MoMnF5 in C2/c
functional: vdW-DF-C09
magnetic moment: 2.00 μB/formula unit

InBO3 in Pnnm
functional: DFT-r2SCAN
total magnetization per formula unit: 0.00 μ_B

rhombohedral Li$_2$NiMn$_3$O$_8$ (lithium nickel manganese oxide) in R$\bar{3}$m, No. 166
functional: DFT-PBE
remark: not the ground state; doubtful
net moment: 10.92 μB/formula unit

tetragonal RaLaCuO$_5$B in P4bm, No. 100
functional: DFT-r2SCAN
magnetic moment: 0.00 μB/formula unit

orthorhombic Zr$_7$Ir$_2$B$_{10}$ (zirconium iridium boride) in Cmmm, No. 65
functional: DFT-r2SCAN
net magnetic moment: 0.00 μB per formula unit

tetragonal MgPH in P4$_2$/mbc, No. 135
functional: DFT-HSE06
total spin moment per formula unit: 0.00 μB

tetragonal SrBeI$_4$ (strontium beryllium iodide) in I4$_1$/amd, No. 141
functional: r2SCAN+rVV10
magnetic moment per formula unit: 0.00 μB

cubic Nb$_2$Co$_{21}$B$_6$ (niobium cobalt boride) in Fm$\bar{3}$m, No. 225
functional: DFT-r2SCAN
net magnetic moment: 24.98 μB per formula unit